Cu2MgSnTe4 (I-42m), N on Te's site, in the growth that favours it most; r2SCAN+rVV10 with HSE06 band edges; formation energy with Fermi level in mid gap: 2.64 eV
La2Rh4GaSi3 (P-4m2); DFT (r2SCAN); absorption of a small sphere in water (400 to 700 nm): 19 μm²/μm³; absorption of a small sphere in water (700 to 1350 nm): 6.0 μm²/μm³
HfTi2C3 (Immm); DFT (r2SCAN); calculated band gap: 0.00 eV
Rb3CuF6 (I4/m); DFT (r2SCAN); volume: 17.9 Å³/atom
ZnGe2F6 (C2/c); r2SCAN and r2SCAN+rVV10; electronic permittivity: 2.39; ionic permittivity: 3.68; refractive index: 1.55; birefringence: 0.052; reflectance below the gap: 0.046; electronic polarisability: 11.5 Å³ per formula unit
Y5Co2Cu (Fmmm), neutral Cu-on-Co antisite, 32-atom cell, from the pure elements; DFT (LDA) (remark: doubtful: it includes the strain energy of another functional's geometry); formation energy: 0.04 eV
Cu2InGaS4 (I-42m), at 6 GPa; DFT (r2SCAN); hole mass (harmonic mean over directions): 0.395 m_e
CaZnSbF (P4/nmm); DFT (r2SCAN); electron effective mass: 0.20 m_e